r2SCAN+rVV10 predicts that cubic MgAl$_2$O$_4$ (110) on top of cubic SrTiO$_3$ (110) has a work per unit area to separate the interface into two free surfaces of 2.73 J/m2, a closest atomic contact across the interface of 1.83 angstrom and an interfacial dipole shift of 0.508 eV.

r2SCAN+rVV10 gives Y6GaSb2 in P-62m a mean Y Bader volume of 20.8 Å^3, a mean Ga Bader volume of 37.6 Å^3 and a mean Sb Bader volume of 43.3 Å^3.

r²SCAN predicts that MnCo$_2$ZnC in #123 has a small-sphere absorption in water over the 400–700 nm range of 17 μm²/μm³ and a small-sphere absorption in water over the 700–1350 nm range of 6.6 μm²/μm³.

r2SCAN+rVV10 shifted to the HSE06 gap predicts that In$_2$AlCrTe$_6$ in #15 has a refractive index n (λ → ∞) of 3.60, an electronic contribution to the dielectric constant of 13.0, a refractive index at a wavelength of 589 nm of 3.86, a long-wavelength refractive-index anisotropy of 0.294, a birefringence value (Δn) at λ = 589 nm of 0.591 and an absorption threshold for vertical transitions at α = 1 μm⁻¹ of 0.86 eV.